First-principles data

When CoAl<sub>6</sub>Ge<sub>2</sub> (cobalt aluminum germanide) (space group P-62m, no. 189) is calculated with PET-OMat-S (machine-learned potential), the shear modulus (VRH average) is 17.92 GPa, the Young's modulus (Voigt–Reuss–Hill average) is 49.88 GPa, the C<sub>11</sub> is 110.1 GPa, the C<sub>12</sub> is 92.18 GPa, the C<sub>13</sub> is 45.12 GPa and the C<sub>33</sub> is 114.4 GPa.
When Li<sub>2</sub>SnF<sub>6</sub> (lithium tin fluoride) (space group R3, no. 146) is calculated with PBEsol, the shear modulus (VRH average) is 20.40 GPa, the Young's modulus (Voigt–Reuss–Hill average) is 51.11 GPa, the C<sub>11</sub> is 73.38 GPa, the C<sub>12</sub> is 25.58 GPa and the C<sub>13</sub> is 15.73 GPa.
When La<sub>2</sub>FeNiO<sub>6</sub> (lanthanum iron nickel oxide) (space group R-3, no. 148) is calculated with PET-OMat-S (machine-learned potential), the shear modulus (VRH average) is 66.67 GPa, the Young's modulus (Voigt–Reuss–Hill average) is 173.7 GPa, the C<sub>11</sub> is 240.2 GPa, the C<sub>12</sub> is 113.2 GPa, the C<sub>13</sub> is 91.79 GPa and the C<sub>33</sub> is 247.1 GPa.
When MgCrIn4Se8 (space group R3m) is calculated with PET-OMat-S (machine-learned potential), the shear modulus (VRH average) is 16.73 GPa, the Young's modulus (Voigt–Reuss–Hill average) is 45.07 GPa, the C<sub>11</sub> is 77.07 GPa, the C<sub>12</sub> is 36.82 GPa, the C<sub>13</sub> is 33.04 GPa and the C<sub>33</sub> is 82.36 GPa.
When HfPd intermetallic (space group P4/nmm, no. 129) is calculated with PET-MAD-S 1.6 (machine-learned potential), the shear modulus (VRH average) is 42.28 GPa, the Young's modulus (Voigt–Reuss–Hill average) is 113.1 GPa, the C<sub>11</sub> is 139.1 GPa, the C<sub>12</sub> is 101.3 GPa, the C<sub>13</sub> is 101.6 GPa and the C<sub>33</sub> is 159.8 GPa.
When In<sub>2</sub>GaN<sub>2</sub>As (space group P3m1, no. 156) is calculated with PET-OMAD-S (machine-learned potential), the shear modulus (VRH average) is 24.10 GPa, the Young's modulus (Voigt–Reuss–Hill average) is 66.40 GPa, the C<sub>11</sub> is 111.2 GPa, the C<sub>12</sub> is 68.75 GPa, the C<sub>13</sub> is 74.79 GPa and the C<sub>33</sub> is 175.1 GPa.
When TiNbRh<sub>6</sub>Tl<sub>4</sub> intermetallic (space group Cmmm, no. 65) is calculated with PET-MAD-S 1.6 (machine-learned potential), the shear modulus (VRH average) is 36.18 GPa, the Young's modulus (Voigt–Reuss–Hill average) is 99.65 GPa, the Poisson's ratio (Hill) is 0.377, the longitudinal sound velocity v<sub>l</sub> (polycrystalline) is 3.817 km/s, the polycrystalline transverse sound velocity is 1.694 km/s and the Θ<sub>D</sub> (elastic) is 220.1 K.
When HfTiPd intermetallic (space group P4/nmm, no. 129) is calculated with MACE-MPA-0 (machine-learned potential), the shear modulus (VRH average) is 47.20 GPa, the Young's modulus (Voigt–Reuss–Hill average) is 126.7 GPa, the C<sub>11</sub> is 190.7 GPa, the C<sub>12</sub> is 85.38 GPa, the C<sub>13</sub> is 117.9 GPa and the C<sub>33</sub> is 179.1 GPa.
When BaAlInPo4 (space group P4222) is calculated with PET-MAD-S 1.6 (machine-learned potential), the shear modulus (VRH average) is 12.01 GPa, the Young's modulus (Voigt–Reuss–Hill average) is 30.39 GPa, the maximum phonon frequency at Γ (simulation cell) is 324.1 cm-1, the energy per atom referenced to the I222 atomic arrangement is 2.074 meV/atom, the Poisson's ratio (Hill) is 0.265 and the longitudinal sound velocity v<sub>l</sub> (polycrystalline) is 2.372 km/s.
When MgNiC<sub>2</sub> (magnesium nickel carbide) (space group P4/nmm, no. 129) is calculated with HSE06, the shear modulus (VRH average) is 65.75 GPa, the Young's modulus (Voigt–Reuss–Hill average) is 172.0 GPa, the C<sub>11</sub> is 235.2 GPa, the C<sub>12</sub> is 94.27 GPa, the C<sub>13</sub> is 105.7 GPa and the C<sub>33</sub> is 267.6 GPa.
We ran PET-OMat-S (machine-learned potential) on NaRb<sub>2</sub>Ag<sub>3</sub>BiSb (space group R3m, no. 160) and found that its shear modulus (VRH average) is 2.51 GPa, its Young's modulus (Voigt–Reuss–Hill average) is 6.81 GPa, its C<sub>11</sub> is 14.88 GPa, its C<sub>12</sub> is 5.39 GPa, its C<sub>13</sub> is 3.84 GPa and its C<sub>33</sub> is 14.97 GPa.
We ran HSE06 on Ti<sub>3</sub>Ta<sub>2</sub>NbW<sub>3</sub>Al<sub>3</sub> (space group Imm2, no. 44) and found that its shear modulus (VRH average) is 79.43 GPa, its Young's modulus (Voigt–Reuss–Hill average) is 209.5 GPa, its maximum phonon frequency at Γ (simulation cell) is 350.8 cm-1, its energy of mixing ΔE<sub>mix</sub> (reference states: TiNbWAl and TiTaWAl, both in space group F-43m) is -0.258 meV/atom, its Poisson's ratio (Hill) is 0.319 and its longitudinal sound velocity v<sub>l</sub> (polycrystalline) is 5.346 km/s.
When BaY<sub>2</sub>FeO<sub>6</sub> (barium yttrium iron oxide) (space group R-3, no. 148) is calculated with MACE-MPA-0 (machine-learned potential), the shear modulus (VRH average) is 24.59 GPa, the Young's modulus (Voigt–Reuss–Hill average) is 66.35 GPa, the C<sub>11</sub> is 178.9 GPa, the C<sub>12</sub> is 82.27 GPa, the C<sub>13</sub> is 21.63 GPa and the C<sub>33</sub> is 101.1 GPa.
We ran PET-OMat-S (machine-learned potential) on Li<sub>2</sub>ZnSiS<sub>2</sub>Te<sub>2</sub> (space group C2, no. 5) and found that its shear modulus (VRH average) is 18.43 GPa, its Young's modulus (Voigt–Reuss–Hill average) is 47.31 GPa, its Poisson's ratio (Hill) is 0.283, its longitudinal sound velocity v<sub>l</sub> (polycrystalline) is 4.050 km/s, its polycrystalline transverse sound velocity is 2.227 km/s and its Θ<sub>D</sub> (elastic) is 256.8 K.
We ran PBEsol on Rb2MgSiSe4 (space group I-42m) and found that its shear modulus (VRH average) is 12.21 GPa, its Young's modulus (Voigt–Reuss–Hill average) is 31.19 GPa, its C<sub>11</sub> is 41.41 GPa, its C<sub>12</sub> is 11.37 GPa and its C<sub>13</sub> is 9.03 GPa.
When Sc3CoRuNi (space group I4/mmm) is calculated with SevenNet-l3i5 (machine-learned potential), the shear modulus (VRH average) is 36.31 GPa, the Young's modulus (Voigt–Reuss–Hill average) is 99.09 GPa, the maximum phonon frequency at Γ (simulation cell) is 269.7 cm-1, the energy of mixing ΔE<sub>mix</sub> (reference states: Sc<sub>3</sub>Ru<sub>2</sub>Ni and Sc<sub>3</sub>Co<sub>2</sub>Ni, both in space group P4/mmm) is -24.50 meV/atom, the Poisson's ratio (Hill) is 0.365 and the longitudinal sound velocity v<sub>l</sub> (polycrystalline) is 5.275 km/s.
When ordered HgS<sub>0.75</sub>Se<sub>0.25</sub> (space group Pmn2<sub>1</sub>, no. 31) is calculated with PET-OMat-S (machine-learned potential), the shear modulus (VRH average) is 15.33 GPa, the Young's modulus (Voigt–Reuss–Hill average) is 41.45 GPa, the Poisson's ratio (Hill) is 0.352, the longitudinal sound velocity v<sub>l</sub> (polycrystalline) is 3.037 km/s, the polycrystalline transverse sound velocity is 1.453 km/s and the Θ<sub>D</sub> (elastic) is 160.3 K.
When SrI<sub>2</sub> (strontium iodide) (space group R-3m, no. 166) is calculated with BEEF-vdW, the shear modulus (VRH average) is 4.24 GPa, the Young's modulus (Voigt–Reuss–Hill average) is 10.98 GPa, the C<sub>11</sub> is 20.94 GPa, the C<sub>12</sub> is 6.54 GPa and the C<sub>13</sub> is 4.87 GPa.
We ran PET-OMAD-S (machine-learned potential) on BaMgTe<sub>2</sub> (barium magnesium telluride) (space group Pnma, no. 62) and found that its shear modulus (VRH average) is 14.80 GPa, its Young's modulus (Voigt–Reuss–Hill average) is 38.15 GPa, its maximum phonon frequency at Γ (simulation cell) is 278.4 cm-1, its Poisson's ratio (Hill) is 0.289, its longitudinal sound velocity v<sub>l</sub> (polycrystalline) is 3.203 km/s and its polycrystalline transverse sound velocity is 1.745 km/s.
We ran GFN1-xTB (tight binding) on Ga<sub>3</sub>BP<sub>4</sub> (space group Amm2, no. 38) and found that its shear modulus (VRH average) is 41.07 GPa, its Young's modulus (Voigt–Reuss–Hill average) is 105.7 GPa, its Poisson's ratio (Hill) is 0.287, its estimated Vickers hardness (empirical correlation) is 6.202 GPa, its longitudinal sound velocity v<sub>l</sub> (polycrystalline) is 6.192 km/s and its polycrystalline transverse sound velocity is 3.384 km/s.
When ordered In<sub>0.2</sub>Al<sub>0.8</sub>P<sub>0.2</sub>Sb<sub>0.8</sub> (space group I-4, no. 82) (at 1 GPa) is calculated with PET-OMat-S (machine-learned potential), the shear modulus (VRH average) is 28.25 GPa, the Young's modulus (Voigt–Reuss–Hill average) is 72.57 GPa, the C<sub>11</sub> is 87.35 GPa, the C<sub>12</sub> is 37.25 GPa, the C<sub>13</sub> is 43.40 GPa and the C<sub>33</sub> is 82.10 GPa.
When CaPt<sub>3</sub>Si<sub>2</sub> (calcium platinum silicide) (space group P6/mmm, no. 191) is calculated with SevenNet-l3i5 (machine-learned potential), the shear modulus (VRH average) is 43.51 GPa, the Young's modulus (Voigt–Reuss–Hill average) is 118.9 GPa, the C<sub>11</sub> is 185.5 GPa, the C<sub>12</sub> is 102.4 GPa, the C<sub>13</sub> is 127.8 GPa and the C<sub>33</sub> is 299.1 GPa.
We ran MACE-MPA-0 (machine-learned potential) on Lu<sub>3</sub>AlO (lutetium aluminum oxide) (space group Pm-3m, no. 221) and found that its shear modulus (VRH average) is 50.98 GPa, its Young's modulus (Voigt–Reuss–Hill average) is 126.9 GPa, its C<sub>11</sub> is 136.4 GPa, its C<sub>12</sub> is 56.09 GPa, its C<sub>44</sub> is 59.79 GPa and its Poisson's ratio (Hill) is 0.245.
We ran PBEsol on MgNiC<sub>2</sub>O<sub>6</sub> (space group R-3, no. 148) and found that its shear modulus (VRH average) is 70.45 GPa, its Young's modulus (Voigt–Reuss–Hill average) is 178.5 GPa, its C<sub>11</sub> is 279.8 GPa, its C<sub>12</sub> is 91.60 GPa, its C<sub>13</sub> is 73.90 GPa and its C<sub>33</sub> is 159.4 GPa.
We ran PET-OMAD-S (machine-learned potential) on Pb<sub>7</sub>ZnTe<sub>8</sub> (lead zinc telluride) (space group Pmmm, no. 47) (remark: doubtful: the cell is unstable against strain in DFT) and found that its shear modulus (VRH average) is 17.17 GPa, its Young's modulus (Voigt–Reuss–Hill average) is 45.39 GPa, its Poisson's ratio (Hill) is 0.321, its longitudinal sound velocity v<sub>l</sub> (polycrystalline) is 2.821 km/s, its polycrystalline transverse sound velocity is 1.447 km/s and its Θ<sub>D</sub> (elastic) is 151.8 K.
When ordered Rb<sub>0.75</sub>Na<sub>0.25</sub>I<sub>2</sub> (space group Cm, no. 8) is calculated with PET-OMAD-S (machine-learned potential), the shear modulus (VRH average) is 1.88 GPa, the Young's modulus (Voigt–Reuss–Hill average) is 5.27 GPa, the Poisson's ratio (Hill) is 0.402, the longitudinal sound velocity v<sub>l</sub> (polycrystalline) is 1.725 km/s, the polycrystalline transverse sound velocity is 0.700 km/s and the Θ<sub>D</sub> (elastic) is 65.50 K.
When Sc<sub>4</sub>ZrNi<sub>5</sub> intermetallic (space group P4/mmm, no. 123) is calculated with MACE-MPA-0 (machine-learned potential), the shear modulus (VRH average) is 42.62 GPa, the Young's modulus (Voigt–Reuss–Hill average) is 113.0 GPa, the C<sub>11</sub> is 170.8 GPa, the C<sub>12</sub> is 71.85 GPa, the C<sub>13</sub> is 77.28 GPa and the C<sub>33</sub> is 179.3 GPa.
When InSb<sub>3</sub>SeTe<sub>5</sub> (space group Pm, no. 6) is calculated with rVV10, the shear modulus (VRH average) is 14.60 GPa, the Young's modulus (Voigt–Reuss–Hill average) is 38.33 GPa and the Poisson's ratio (Hill) is 0.313.
When PbSnO3 (space group R-3) is calculated with PBEsol, the shear modulus (VRH average) is 23.61 GPa, the Young's modulus (Voigt–Reuss–Hill average) is 59.14 GPa, the C<sub>11</sub> is 154.5 GPa, the C<sub>12</sub> is 64.94 GPa and the C<sub>13</sub> is 24.64 GPa.
We ran MACE-MPA-0+D3(BJ) (machine-learned potential) on Hg2Cd4S3Se3 (space group P3m1) and found that its shear modulus (VRH average) is 12.03 GPa, its Young's modulus (Voigt–Reuss–Hill average) is 33.39 GPa, its C<sub>11</sub> is 66.30 GPa, its C<sub>12</sub> is 44.51 GPa, its C<sub>13</sub> is 35.66 GPa and its C<sub>33</sub> is 81.85 GPa.
When SrYO4 (space group Cm) is calculated with PBEsol, the shear modulus (VRH average) is 25.15 GPa, the Young's modulus (Voigt–Reuss–Hill average) is 68.57 GPa, the Poisson's ratio (Hill) is 0.363, the longitudinal sound velocity v<sub>l</sub> (polycrystalline) is 5.033 km/s, the polycrystalline transverse sound velocity is 2.333 km/s and the Θ<sub>D</sub> (elastic) is 321.5 K.
We ran r2SCAN on SrScAgTe<sub>3</sub> (strontium scandium silver telluride) (space group Cmcm, no. 63) and found that its shear modulus (VRH average) is 16.28 GPa, its Young's modulus (Voigt–Reuss–Hill average) is 43.17 GPa, its Poisson's ratio (Hill) is 0.326, its longitudinal sound velocity v<sub>l</sub> (polycrystalline) is 3.282 km/s and its polycrystalline transverse sound velocity is 1.668 km/s.